Computed values

Formula, Symmetry, Theory, "Phonon mean free path at 50% cumulative lattice thermal conductivity at 300 K (BTE, r2SCAN+U) [nm]", Relative weight of four-phonon processes in the scattering of heat-conducting phonons at 300 K (r2SCAN+U Boltzmann transport) [%]
Gd2W4O15, P2_1/c, r2SCAN+U, 17.2, 30.7